With ab initio molecular dynamics (r2SCAN, at a learned potential's melting point), we obtain for In<sub>3</sub>K (I-4m2, #119) (temperature: melting, phases: both) a volume of the crystal at the calculated melting point, by ab initio dynamics of 35.40 Å³ per atom.